First-principles data

Crystal  Symmetry  Method  Result
trigonal CaMg2Bi2  P-3m1  vdW-DF3-opt2  unit cell volume 148.5 Å³; number of atoms in the cell 5; volume per atom 29.70 Å³
rhombohedral RhPt4  R-3m  PET-OMAD-S (machine-learned potential)  unit cell volume (hexagonal axes, 15 atoms) 220.5 Å³
hexagonal ScIn2  P6/mmm  DFT-r2SCAN  unit cell volume (3 atoms) 68.38 Å³
monoclinic TaCo4Ge4  P21  DFT-r2SCAN  unit cell volume 501.8 Å³; number of atoms in the cell 36
orthorhombic Ti2Ta2Zn  Fmmm  DFT-PBEsol  unit cell volume (Z = 4) 329.7 Å³; volume per atom 16.48 Å³
tetragonal Cu2SnSiAs4  I-42m  PET-OMAD-S (machine-learned potential)  unit cell volume 347.7 Å³; number of formula units Z 2
trigonal Ge4SSe7  P3m1  r2SCAN+rVV10  unit cell volume (12 atoms) 271.1 Å³
monoclinic cadmium aluminum selenide  C2  PET-OMAD-S (machine-learned potential)  unit cell volume (14 atoms) 354.1 Å³